- C7H9N3O4 (P-1): hybrid DFT (HSE06) calculated Eg^dir 3.02 eV, calculated band-gap energy (incl. SOC) 2.84 eV
- Tl₃HgCd₂F₉ (P-3m1): DFT (r2SCAN) EFG tensor eigenvalue Vzz for Cd -0.16 ×10²¹ V/m², asymmetry parameter of the electric field gradient at Cd 0.00